First-principles data

Hf$_{2}$IrCuSn$_{2}$ [I-42d], temperature: 600, bands: hse06, carriers: electrons, doping: 19 by AMSET without the carriers' screening of phonons (r2SCAN's bands fitted to HSE06's, with spin-orbit coupling) → AMSET-calculated electron mobility μ$_{e}$ at 600 K 147 cm²/Vs, μ$_{e}$ (AMSET, 600 K, second-best axis) 180 cm²/Vs, Fröhlich scattering fraction for electrons in the impurity-free crystal at 600 K 99 %, Fröhlich scattering rate for electrons in the pristine material at 600 K 28.3 per ps, electron mobility at n = 10¹⁹ cm⁻³ and 600 K (AMSET) 121 cm²/Vs, electrical conductivity σ calculated with AMSET for 10¹⁹ cm⁻³ electron doping at 600 K 243 S/cm
RaPo [Fm-3m], temperature: 600, bands: hse06, carriers: electrons, doping: 19 by AMSET without the carriers' screening of phonons (r2SCAN's bands fitted to HSE06's, with spin-orbit coupling) → AMSET-calculated electron mobility μ$_{e}$ at 600 K 29 cm²/Vs, μ$_{e}$ (AMSET, 600 K, second-best axis) 29 cm²/Vs, Fröhlich scattering fraction for electrons in the impurity-free crystal at 600 K 99 %, Fröhlich scattering rate for electrons in the pristine material at 600 K 228.2 per ps, electron mobility at n = 10¹⁹ cm⁻³ and 600 K (AMSET) 25 cm²/Vs, electrical conductivity σ calculated with AMSET for 10¹⁹ cm⁻³ electron doping at 600 K 41 S/cm